Simulation summary

formula & space group & functional & result \\
\hline
wurtzite MgSe & P63mc & DFT (PBE) & unit-cell volume 107.8 Å³; number of atoms in the cell 4 \\
MnP-type zirconium monotelluride & Pnma & optB86b-vdW & unit-cell volume 194.7 Å³; number of atoms in the cell 8 \\
hafnium titanate (HfTiO4) & P-4m2 & r2SCAN meta-GGA & unit-cell volume (6 atoms) 62.36 Å³ \\
PdAg2H2 & P-3m1 & r2SCAN meta-GGA & unit-cell volume 55.95 Å³; number of atoms in the cell 5 \\
face-centered cubic rhodium metal & - & AM05 & unit-cell volume 53.87 Å³; number of atoms in the cell 4 \\
FrAgSnF6 & P312 & DFT (PBEsol) & unit-cell volume (9 atoms) 199.5 Å³ \\
GaAlP2 & P3m1 & revPBE & unit-cell volume 84.96 Å³; number of atoms in the cell 4 \\
TaNbTiSnS8 & P-1 & rVV10 & unit-cell volume 257.8 Å³; number of atoms in the cell 12 \\
Ga4AlAs2Bi3 & Imm2 & HISS & unit-cell volume (Z = 2) 548.9 Å³ \\
BiSb3P4S4 & P1 & rVV10 & unit-cell volume (12 atoms) 326.2 Å³; volume per atom 27.18 Å³ \\
KSrCO3F & P-6m2 & SevenNet-0 (machine-learned potential) & unit-cell volume 116.8 Å³; number of atoms in the cell 7 \\
manganese tellurite (MnTeO3) & Pnma & r2SCAN+U & unit-cell volume 262.8 Å³; number of formula units Z 4 \\
Sc4RhPt2Pd & R-3m & mBEEF & unit-cell volume (hexagonal axes) 418.1 Å³; number of atoms in the cell 24; volume per atom 17.42 Å³ \\
As2Te2Se & R-3m & r2SCAN+rVV10 & unit-cell volume (hexagonal axes) 400.1 Å³; number of formula units Z 3; volume per atom 26.67 Å³ \\
Hf8C5 & R-3m & DFT (PBEsol) & unit-cell volume (hexagonal axes, Z = 3) 584.6 Å³; volume per atom 14.99 Å³ \\
Pd5Cu4Au & P4/mmm & r2SCAN meta-GGA & unit-cell volume 138.3 Å³; number of atoms in the cell 10; volume per atom 13.83 Å³ \\